{"compound": "Ga6LaCa5", "space_group": "Cmmm, #65", "method": "r2SCAN", "avg. Bader vol. (Ca) [Å^3]": 14.8, "avg. Bader vol. (La) [Å^3]": 25.1, "avg. Bader vol. (Ga) [Å^3]": 33.1}
{"compound": "InPtCa", "space_group": "Pnma, #62", "method": "r2SCAN", "avg. Bader vol. (Ca) [Å^3]": 13.9, "avg. Bader vol. (Pt) [Å^3]": 31.1, "avg. Bader vol. (In) [Å^3]": 22.2}